formula & space group & case & functional & result \\
\hline
CaZn2Sb2 & P-3m1 & (0001) surface & r2SCAN & surface ionization potential 4.53 eV \\
thallium lead plutonium oxide Tl$_4$PbPu$_3$O$_{12}$ & Im$\bar{3}$m, No. 229 & - & r2SCAN & electron effective mass 4.50 mₑ \\
Lu$_7$AgGe$_4$O$_{20}$ & P$\bar{1}$, No. 2 & - & r2SCAN & theoretical density 7.54 g/cc; decomposition energy (negative if stable) 59 meV/atom; cohesive energy of the solid 6.10 eV per atom \\
Ni-Rh-Cu compound Ni$_5$Rh$_2$Cu$_2$ & C2/m, No. 12 & - & r2SCAN & 3d orbital population per Ni atom (occupied states) 8.8; normalized first moment of the occupied Ni 3d projected density of states about E$_F$ -2.18 eV; 4d orbital population per Rh atom (occupied states) 8.4; normalized first moment of the occupied Rh 4d projected density of states about E$_F$ -2.97 eV; 3d orbital population per Cu atom (occupied states) 9.7; normalized first moment of the occupied Cu 3d projected density of states about E$_F$ -2.98 eV \\